Calculated properties

Calculations on trigonal Ta₅W intermetallic [P-3m1, #164] with r²SCAN yield a conventional cell volume of 105.7 Å³, a number of formula units Z of 1 and a volume per atom of 17.61 Å³.

With r²SCAN, we obtain for trigonal terbium copper telluride TbCuTe₂ [P3m1, #156] a conventional cell volume (4 atoms) of 113.0 Å³.

Calculations on monoclinic barium vanadium oxide Ba₃V₄O₁₃ [C2/c, #15] with r2SCAN+U yield a conventional cell volume of 1352 Å³ and a number of formula units Z of 4.

Calculations on RbSnScF6 [P1] with PBEsol yield a conventional cell volume of 158.0 Å³ and a number of atoms in the cell of 9.

With r²SCAN, we obtain for rhombohedral La₂Co₃Ga intermetallic [R-3m, #166] a conventional cell volume (hexagonal axes) of 303.9 Å³, a number of atoms in the cell of 18 and a volume per atom of 16.89 Å³.

Calculations on rhombohedral iron bromide FeBr₃ [R-3, #148] with rVV10 yield a conventional cell volume (hexagonal axes) of 649.4 Å³ and a number of formula units Z of 6.

With r2SCAN+SOC, we obtain for monoclinic W₂NbMo₅ intermetallic [C2/m, #12] a conventional cell volume of 255.3 Å³ and a number of formula units Z of 2.

With PET-OMat-S (machine-learned potential), we obtain for tetragonal La₂AgSn₂ intermetallic [P4/mbm, #127] a conventional cell volume of 291.6 Å³, a number of atoms in the cell of 10 and a volume per atom of 29.16 Å³.

With PET-MAD-S 1.6 (machine-learned potential), we obtain for PbF2 [P41212] a conventional cell volume of 215.7 Å³ and a number of atoms in the cell of 12.

Calculations on tetragonal indium gallium phosphide InGa₃P₄ [P-4m2, #115] with PBEsol yield a conventional cell volume of 170.7 Å³ and a number of formula units Z of 1.

Calculations on cubic TiTaMn₆ intermetallic [Fm-3m, #225] with r²SCAN yield a conventional cell volume of 464.3 Å³ and a number of atoms in the cell of 32.

With r²SCAN, we obtain for monoclinic lutetium scandium gallium nitride LuScGa₆N₈ [C2/m, #12] a conventional cell volume (32 atoms) of 329.9 Å³.